- ScZnInO4 [Imma]: PBEsol (remark: doubtful) mh* (harmonic average over directions) 3.201 m_0
- zinc monoxide (ZnO), S–Cu defect pair (S_O–Cu_Zn): HSE06 (remark: Cu_Zn–S_O can rearrange into a lower defect) binding energy of the complex (EF at midgap, > 0 is attractive) 0.23 eV, binding energy of the complex (EF at the CBM, > 0 is attractive) 0.23 eV, binding energy of the complex (neutral pair from neutral constituents, > 0 is attractive) 0.23 eV